Simulation summary

Formula	Space group	System	Functional	Remark	Result
Mg2HfAsO6	R3, #146	-	AM05	doubtful: it includes the strain energy of another functional's geometry	formation enthalpy -2.4 eV per atom
beta-MgMoO4	-	Mg self-interstitial, under the most favorable growth conditions for the defect	r2SCAN with HSE06 band edges	further charges may be stable	E_f(q = +2, E_F = E_VBM) -4.31 eV; E_f(q = +1, E_F = E_VBM) -1.05 eV
ZrPdAg	P6_3/mmc, #194	-	SCAN+rVV10	-	theoretical band gap 0.0 eV
Hf2PdP2	P6_3/mmc, #194	-	r2SCAN	-	V_zz(Hf) -2.11 ×10²¹ V/m²; (V_xx − V_yy)/V_zz at the Hf site 0.00; magnitude of e²qQ/h at the Hf site 172 MHz; highest-frequency Hf NQR line 36.8 MHz
TaSe3(10-1) deposited on CaTa4O11(11-20)	-	-	r2SCAN+rVV10	-	smallest cross-interface atomic separation 2.90 Å
PdSnS3	C2/m	-	r2SCAN with spin–orbit coupling	The undoped crystal's own electrons and holes change the coefficient by 10 μV/K or more up to 10¹⁸ per cm³ at 900 K, and the second set's often at heavier doping and lower temperature too. Those values hang on the gap, and on giving electrons and holes the same relaxation time. r2SCAN usually makes a gap too narrow. HSE06 gives these bands a gap of 1.97 eV	thermoelectric power of the undoped crystal along its lowest-resistivity direction at 600 K -646 μV/K; thermoelectric power of the undoped crystal along its lowest-resistivity direction at 900 K -486 μV/K; undoped Seebeck coefficient along the second-best conducting direction at 600 K -580 μV/K; undoped Seebeck coefficient along the second-best conducting direction at 900 K -456 μV/K; intrinsic S at T = 900 K along the principal axis with the smallest σ 99 μV/K
Hg2PCl2	C2/m	-	r2SCAN+rVV10	-	shortest P–P distance 2.18 Å; distance between the nearest mercury and phosphorus atoms 2.40 Å; distance between the nearest mercury and chlorine atoms 2.43 Å
C6H18ClN3O7S	P31c, #159	-	r2SCAN+rVV10	-	energy separation between the two highest valence bands 0.00 eV
Ba4SrTe5	R-3m	holes	r2SCAN with spin–orbit coupling	-	maximum PF/τ at 300 K 5.6 ×10¹⁰ W/(m K² s)
NaLa2(CO3)3F	P-6m2, #187	-	r2SCAN	-	average phonon frequency of the Na atoms 187 1/cm; average phonon frequency of the La atoms 138 1/cm; average phonon frequency of the C atoms 1013 1/cm; average phonon frequency of the O atoms 500 1/cm; average phonon frequency of the F atoms 218 1/cm
SrV4O9	P4/n, #85	-	Boltzmann equation in the hybrid HSE06	without scattering by spins	HSE06 Boltzmann-transport lattice thermal conductivity anisotropy (highest/lowest direction) at 300 K 2.72; HSE06-BTE phonon thermal conductivity at 300 K, minimised over all directions 2.87 W/m-K; Tr(κ_ph)/3 at 300 K at the HSE06 level 6.16 W/m-K
delafossite AgInO2	R-3m, #166	In antisite on the Ag site	r2SCAN with HSE06 band edges	further charges may be stable	300 K emission peak width (FWHM) for capture of a CBM electron by the +2 charge state 0.31 eV
Sr2GeO4	Fddd, #70	n-type conduction	r2SCAN with spin–orbit coupling	-	maximum PF/τ at 300 K 2.7 ×10¹⁰ W/(m K² s); maximum PF/τ at 600 K 7.4 ×10¹⁰ W/(m K² s); maximum PF/τ at 900 K 13 ×10¹⁰ W/(m K² s)
black phosphorus (P)	-	substitutional C	HSE06	-	trap level E_t − E_v (0/-) 0.02 eV
kesterite-type Cu2ZnSnS4	-	neutral vacancy on the S sublattice, S-rich	r2SCAN	-	ΔE_f without atomic relaxation 3.09 eV; total moment difference (final − initial) 0.0 μ_B
HgCd2Se2S	Cmc2_1, #36	-	HSE06 with spin–orbit coupling	-	Seebeck coefficient S of the undoped material at 600 K -755 μV/K; Seebeck coefficient S of the undoped material at 900 K -498 μV/K
Cs3LaY2S6	Cm, #8	-	r2SCAN	-	average volume per atom 30 Å³/atom
Ce2N2Se	P6_3/mmc, #194	-	r2SCAN shifted to the HSE06 gap	-	long-wavelength index of refraction 3.17; electronic dielectric constant 10.0; index of refraction n for 589 nm light 4.39; birefringence in the long-wavelength limit 0.104; Δn(589 nm) 0.089; absorption threshold for vertical transitions at α = 1 μm⁻¹ 2.10 eV
Cs3Sr(BO3)2	P-3m1, #164	-	r2SCAN	-	spectral width of the hyperbolic regime 0.00 eV; average interband contribution to Im(ε) in the 800–2500 nm range 1.5
BaAg2SiTe3S	Cm, #8	-	r2SCAN with spin–orbit coupling	The undoped crystal's own electrons and holes change the coefficient by 10 μV/K or more up to 10¹⁸ per cm³ at 900 K, and the second set's often at heavier doping and lower temperature too. Those values hang on the gap, and on giving electrons and holes the same relaxation time. r2SCAN usually makes a gap too narrow. HSE06 gives these bands a gap of 1.28 eV	relaxation-time-normalized electrical conductivity of the undoped crystal at 600 K 0.00071 ×10¹⁸ per Ω m s; relaxation-time-normalized electrical conductivity of the undoped crystal at 900 K 0.022 ×10¹⁸ per Ω m s
Ca5As3	P63/mcm	(10-11) surface, ending in Ca over As	r2SCAN+rVV10	-	work function 2.5 eV
L10 FePd(201) surface	P4/mmm, #123	-	r2SCAN	-	work function 4.4 eV
Ca2NiMnO6	P312, #149	300 K	r2SCAN+U	-	50% quantile of the κ_L-weighted phonon frequency distribution for a 100 nm grain size 119 1/cm; 90% quantile of the κ_L-weighted phonon frequency distribution for a 100 nm grain size 288 1/cm
Y6SeO12	R-3	N on O's site, site 18f at 0.04 0.18 0.89, in equilibrium with the phases into which the crystal would decompose	r2SCAN with HSE06 band edges	-	formation energy ΔE_f with the Fermi level at the center of the bandgap 4.99 eV
ScCuIn	P-6m2, #187	-	r2SCAN	-	plasma frequency 4.89 eV; rms Fermi velocity ⟨v_F²⟩^(1/2) 5.39 ×10⁵ m/s; bulk resistivity × electron mean free path 11.8 ×10⁻¹⁶ Ω m²; lowest free-carrier plasma energy 3.95 eV; maximum plasma energy ħω_p 6.37 eV; product of bulk resistivity and mean free path (ρ_0λ) along the optimal axis 7.22 ×10⁻¹⁶ Ω m²
GaCrF6	P312, #149	-	r2SCAN+U	the magnetic order is undecided	magnetic energy difference ΔE = E_other − E_FM (lowest-energy other order) 0.0 meV per magnetic atom
Au5Sn2Ge2	C2/m, #12	-	r2SCAN	-	average volume per atom 22 Å³/atom
NaNCO	R-3	-	r2SCAN+D3(BJ)-ATM	-	average volume per atom 17 Å³/atom
Rb3Mg2PuCl9	P-3m1	-	r2SCAN+U	-	formation enthalpy -2.2 eV per atom
Y6Ge2Te3Se	C2/m	-	r2SCAN+rVV10	-	unscreened free-electron (Drude) plasma energy 3.54 eV; unscreened plasma energy (minimum over polarisation directions) 3.03 eV; lowest plasmon excitation energy 1.08 eV; extent of the optically clear region above the plasmon energy 0.00 eV; solar absorptance α_s (opaque) 63 %; visible light transmittance of a 10 nm film 45 %
Cs2TcICl5	I4mm, #107	-	r2SCAN+rVV10	-	largest spin magnetic moment in an atom-centered sphere 2.08 μ_B
La3ONS2	C2/m, #12	600 K	r2SCAN	-	cutoff frequency for 50% of the phonon heat transport 50 1/cm; cutoff frequency for 90% of the phonon heat transport 119 1/cm